Calculated properties

## orthorhombic S4SrY2 (space group Pnma)
G0W0 with spin-orbit coupling results
calculated band gap Eg: 3.3 eV
measured: band gap = 3.1 eV (orthorhombic)

## FeZn (space group Pmma)
HSE06 results
calculated band gap Eg: 0.0 eV

## tetragonal ordered NiGe0.25Si0.75 (space group P4mm)
HSE06 results
calculated band gap Eg: 0.0 eV

## Zr2SnB (space group R-3m)
HISS results
calculated band gap Eg: 0.0 eV

## RbScSnBr6 (space group P312)
r2SCAN+rVV10 results
calculated band gap Eg: 2.8 eV

## cubic PtZr3 (space group Pm-3n)
WC results
calculated band gap Eg: 0.0 eV

## monoclinic OSc2Se2 (space group C2/m)
HSE06 results
calculated band gap Eg: 2.0 eV

## SnPbSeTe (space group P4/nmm), +0.75% biaxial strain in the (001) plane
TASK results
calculated band gap Eg: 0.5 eV

## In2Sc3BN6 (space group Pm)
PBEsol results
calculated band gap Eg: 1.1 eV

## KNaCdS2 (space group I-4m2)
LDA results
calculated band gap Eg: 1.3 eV

## orthorhombic AsO4Ta (space group Pnna)
HSE06 results
calculated band gap Eg: 4.3 eV

## monoclinic GeHfO8Zr2 (space group C2/m)
TPSS results
calculated band gap Eg: 2.4 eV